Within r2SCAN meta-GGA, ZnCdSb2Te4Cl2 (space group C2/m) is found to have a unit cell volume of 613.3 Å³ and a number of formula units Z of 2.